First-principles data

Compound & Space group & Method & TDDFT principal electron energy-loss peak position [eV] \\
\hline
orthorhombic Ca3 Mo2 O7 & Cmc2$_{1}$, no. 36 & time-dependent r²SCAN & 36.8 \\
cubic perovskite BaRuO3 & Pm-3m & time-dependent r²SCAN & 28.6 \\